DFT results

r²SCAN predicts that C1 Dy3 In1 (Pm-3m, no. 221) has a distance to the convex hull of 0.0 meV/atom, a DOS at E<sub>F</sub> of 0.08 per eV per atom, a Sommerfeld constant without mass enhancement of 0.90 mJ/(mol K²) and a ρ of 8.65 g/cm3.
r²SCAN predicts that Sc5AgIn6 (Immm) has a distance to the convex hull of 42 meV/atom, an energy of cohesion of 3.57 eV/atom, a DOS at E<sub>F</sub> of 0.52 per eV per atom, a Sommerfeld constant without mass enhancement of 14.8 mJ/(mol K²) and a ρ of 6.43 g/cm3.
r²SCAN predicts that Mg1 Sc1 Sn4 (I4/mcm, no. 140) has a distance to the convex hull of 118 meV/atom, an energy of cohesion of 3.31 eV/atom, a DOS at E<sub>F</sub> of 0.54 per eV per atom, a Sommerfeld constant without mass enhancement of 7.62 mJ/(mol K²), a ρ of 5.98 g/cm3 and a ΔH<sub>f</sub> (incl. SOC) of -0.185 eV/atom.
r²SCAN gives Ba7PtAg4 (Cm) a distance to the convex hull of 70 meV/atom, an energy of cohesion of 2.92 eV/atom, a DOS at E<sub>F</sub> of 0.67 per eV per atom, a Sommerfeld constant without mass enhancement of 19.0 mJ/(mol K²), a ρ of 5.23 g/cm3 and a ΔH<sub>f</sub> (incl. SOC) of -0.288 eV/atom.
r²SCAN gives Ge1 P2 Zr6 (P-62m, no. 189) a distance to the convex hull of 50 meV/atom, an energy of cohesion of 5.99 eV/atom, a DOS at E<sub>F</sub> of 0.26 per eV per atom, a Sommerfeld constant without mass enhancement of 5.40 mJ/(mol K²) and a ρ of 6.54 g/cm3.
r²SCAN gives Ag1 Al3 Au4 Y2 (P-4m2, no. 115) a distance to the convex hull of 87 meV/atom, an energy of cohesion of 4.20 eV/atom, a DOS at E<sub>F</sub> of 0.57 per eV per atom, a Sommerfeld constant without mass enhancement of 13.3 mJ/(mol K²), a ρ of 9.61 g/cm3 and a ΔH<sub>f</sub> (incl. SOC) of -0.669 eV/atom.
r²SCAN predicts that Al3 Pt1 Zr3 (Cmcm, no. 63) has a distance to the convex hull of 91 meV/atom, an energy of cohesion of 5.50 eV/atom, a DOS at E<sub>F</sub> of 0.54 per eV per atom, a Sommerfeld constant without mass enhancement of 8.96 mJ/(mol K²), a ρ of 6.93 g/cm3 and a ΔH<sub>f</sub> (incl. SOC) of -0.711 eV/atom.
r²SCAN gives Cu2 Sr1 Zn4 (I4/mmm, no. 139) a distance to the convex hull of 104 meV/atom, an energy of cohesion of 2.32 eV/atom, a DOS at E<sub>F</sub> of 0.30 per eV per atom, a Sommerfeld constant without mass enhancement of 4.90 mJ/(mol K²) and a ρ of 6.99 g/cm3.
r²SCAN predicts that La2 P1 Rh1 (Amm2, no. 38) has a distance to the convex hull of 124 meV/atom, an energy of cohesion of 5.37 eV/atom, a DOS at E<sub>F</sub> of 0.18 per eV per atom, a Sommerfeld constant without mass enhancement of 1.68 mJ/(mol K²) and a ρ of 6.98 g/cm3.
r²SCAN gives Ca3 Ga5 (Cmcm, no. 63) a distance to the convex hull of 0.0 meV/atom, an energy of cohesion of 3.14 eV/atom, a DOS at E<sub>F</sub> of 0.24 per eV per atom, a Sommerfeld constant without mass enhancement of 4.48 mJ/(mol K²) and a ρ of 4.40 g/cm3.
r²SCAN predicts that YAu2Sn (Fm-3m) has a distance to the convex hull of 55 meV/atom, an energy of cohesion of 4.26 eV/atom, a DOS at E<sub>F</sub> of 0.31 per eV per atom, a Sommerfeld constant without mass enhancement of 2.92 mJ/(mol K²), a ρ of 11.65 g/cm3 and a ΔH<sub>f</sub> (incl. SOC) of -0.700 eV/atom.
r²SCAN predicts that Al1 Au4 Li1 (C2/m, no. 12) has a distance to the convex hull of 22 meV/atom, an energy of cohesion of 3.52 eV/atom, a DOS at E<sub>F</sub> of 0.25 per eV per atom, a Sommerfeld constant without mass enhancement of 3.48 mJ/(mol K²), a ρ of 14.22 g/cm3 and a ΔH<sub>f</sub> (incl. SOC) of -0.385 eV/atom.
r²SCAN predicts that Al2 Y1 Zn9 (I4<sub>1</sub>/amd, no. 141) has a distance to the convex hull of 50 meV/atom, an energy of cohesion of 2.22 eV/atom, a DOS at E<sub>F</sub> of 0.22 per eV per atom, a Sommerfeld constant without mass enhancement of 6.4 mJ/(mol K²) and a ρ of 6.44 g/cm3.
r²SCAN gives Al5 Hf3 (Pmmm, no. 47) a distance to the convex hull of 70 meV/atom, an energy of cohesion of 5.06 eV/atom, a DOS at E<sub>F</sub> of 0.42 per eV per atom, a Sommerfeld constant without mass enhancement of 8.00 mJ/(mol K²), a ρ of 7.81 g/cm3 and a ΔH<sub>f</sub> (incl. SOC) of -0.434 eV/atom.
r²SCAN predicts that B1 Ru1 V1 (P-62m, no. 189) has a distance to the convex hull of 94 meV/atom, an energy of cohesion of 6.24 eV/atom, a DOS at E<sub>F</sub> of 0.46 per eV per atom, a Sommerfeld constant without mass enhancement of 3.24 mJ/(mol K²) and a ρ of 8.39 g/cm3.
r²SCAN predicts that Hf4 In1 Mn1 (C2/c, no. 15) has a distance to the convex hull of 115 meV/atom, an energy of cohesion of 5.24 eV/atom, a DOS at E<sub>F</sub> of 0.84 per eV per atom, a Sommerfeld constant without mass enhancement of 11.82 mJ/(mol K²), a ρ of 11.62 g/cm3 and a ΔH<sub>f</sub> (incl. SOC) of -0.061 eV/atom.
r²SCAN predicts that Cu1 Si3 Sr1 (I4mm, no. 107) has a distance to the convex hull of 70 meV/atom, an energy of cohesion of 4.22 eV/atom, a DOS at E<sub>F</sub> of 0.19 per eV per atom, a Sommerfeld constant without mass enhancement of 2.20 mJ/(mol K²) and a ρ of 4.36 g/cm3.
r²SCAN gives Cs3ZnSn4 (Pmmn) a distance to the convex hull of 24 meV/atom, an energy of cohesion of 2.38 eV/atom, a DOS at E<sub>F</sub> of 0.33 per eV per atom, a Sommerfeld constant without mass enhancement of 6.24 mJ/(mol K²), a ρ of 4.52 g/cm3 and a ΔH<sub>f</sub> (incl. SOC) of -0.315 eV/atom.
r²SCAN predicts that Au4 La3 Zn7 (C2/m, no. 12) has a distance to the convex hull of 4 meV/atom, an energy of cohesion of 3.13 eV/atom, a DOS at E<sub>F</sub> of 0.45 per eV per atom, a Sommerfeld constant without mass enhancement of 14.8 mJ/(mol K²), a ρ of 9.83 g/cm3 and a ΔH<sub>f</sub> (incl. SOC) of -0.594 eV/atom.
r²SCAN predicts that Nb1 Ta6 W3 (P2<sub>1</sub>/m, no. 11) has a distance to the convex hull of 16 meV/atom, an energy of cohesion of 7.86 eV/atom, a DOS at E<sub>F</sub> of 0.95 per eV per atom, a Sommerfeld constant without mass enhancement of 22.3 mJ/(mol K²), a ρ of 16.62 g/cm3 and a ΔH<sub>f</sub> (incl. SOC) of -0.053 eV/atom.
r²SCAN gives InZrS2 (R3m) a distance to the convex hull of 46 meV/atom, an energy of cohesion of 4.80 eV/atom, a DOS at E<sub>F</sub> of 0.49 per eV per atom, a Sommerfeld constant without mass enhancement of 4.64 mJ/(mol K²) and a ρ of 4.78 g/cm3.
r²SCAN gives Ni1 Ru5 Zr6 (Immm, no. 71) a distance to the convex hull of 40 meV/atom, an energy of cohesion of 6.49 eV/atom, a DOS at E<sub>F</sub> of 0.34 per eV per atom, a Sommerfeld constant without mass enhancement of 9.6 mJ/(mol K²) and a ρ of 8.93 g/cm3.
r²SCAN predicts that Ga2 Nb1 Ni3 (P4/mmm, no. 123) has a distance to the convex hull of 80 meV/atom, an energy of cohesion of 4.67 eV/atom, a DOS at E<sub>F</sub> of 0.68 per eV per atom, a Sommerfeld constant without mass enhancement of 9.60 mJ/(mol K²) and a ρ of 8.96 g/cm3.
r²SCAN predicts that Sc6AsSe5 (C2/m) has a distance to the convex hull of 13 meV/atom, an energy of cohesion of 5.11 eV/atom, a DOS at E<sub>F</sub> of 0.49 per eV per atom, a Sommerfeld constant without mass enhancement of 13.9 mJ/(mol K²) and a ρ of 5.00 g/cm3.
r²SCAN predicts that Au2 P2 Sn1 (Cmcm, no. 63) has a distance to the convex hull of 16 meV/atom, an energy of cohesion of 3.51 eV/atom, a DOS at E<sub>F</sub> of 0.34 per eV per atom, a Sommerfeld constant without mass enhancement of 4.00 mJ/(mol K²), a ρ of 9.25 g/cm3 and a ΔH<sub>f</sub> (incl. SOC) of -0.140 eV/atom.
r²SCAN gives Sc6 Si1 Te2 (Pnma, no. 62) a distance to the convex hull of 0.0 meV/atom, an energy of cohesion of 4.58 eV/atom, a DOS at E<sub>F</sub> of 0.58 per eV per atom, a Sommerfeld constant without mass enhancement of 12.33 mJ/(mol K²), a ρ of 4.47 g/cm3 and a ΔH<sub>f</sub> (incl. SOC) of -0.869 eV/atom.
r²SCAN predicts that Al2 Ir1 Pt1 Sn2 Y3 (Amm2, no. 38) has a distance to the convex hull of 99 meV/atom, an energy of cohesion of 5.25 eV/atom, a DOS at E<sub>F</sub> of 0.39 per eV per atom, a Sommerfeld constant without mass enhancement of 8.28 mJ/(mol K²), a ρ of 8.06 g/cm3 and a ΔH<sub>f</sub> (incl. SOC) of -0.920 eV/atom.
r²SCAN predicts that Ru4 Sc5 Zn1 (P4/mmm, no. 123) has a distance to the convex hull of 18 meV/atom, an energy of cohesion of 5.25 eV/atom, a DOS at E<sub>F</sub> of 0.61 per eV per atom, a Sommerfeld constant without mass enhancement of 14.3 mJ/(mol K²) and a ρ of 6.87 g/cm3.
r²SCAN gives SrIn4 (C2/m) a distance to the convex hull of 0.0 meV/atom, an energy of cohesion of 2.68 eV/atom, a DOS at E<sub>F</sub> of 0.32 per eV per atom, a Sommerfeld constant without mass enhancement of 3.80 mJ/(mol K²) and a ρ of 6.38 g/cm3.
r²SCAN predicts that Al1 Sc6 Zn2 (Immm, no. 71) has a distance to the convex hull of 58 meV/atom, an energy of cohesion of 3.68 eV/atom, a DOS at E<sub>F</sub> of 0.89 per eV per atom, a Sommerfeld constant without mass enhancement of 18.81 mJ/(mol K²) and a ρ of 3.69 g/cm3.
r²SCAN gives Ga3 Ni1 V12 (Pmmm, no. 47) a distance to the convex hull of 34 meV/atom, an energy of cohesion of 4.54 eV/atom, a DOS at E<sub>F</sub> of 1.08 per eV per atom, a Sommerfeld constant without mass enhancement of 40.8 mJ/(mol K²) and a ρ of 6.87 g/cm3.
r²SCAN+rVV10 predicts that Cu3 Mo1 Te4 (P-43m, no. 215) has a distance to the convex hull of 53 meV/atom, an energy of cohesion of 3.66 eV/atom, a DOS at E<sub>F</sub> of 0.36 per eV per atom, a Sommerfeld constant without mass enhancement of 6.80 mJ/(mol K²), a ρ of 6.54 g/cm3 and a ΔH<sub>f</sub> (incl. SOC) of -0.100 eV/atom.